BaGdO2 in R-3m by HSE06 hybrid DFT => net magnetic moment μ 1.76 μ_B/atom